Computed values

At the r2SCAN level, cubic NbNiCuIn (space group F-43m, No. 216) shows a unit cell volume (16 atoms) of 237.7 Å³.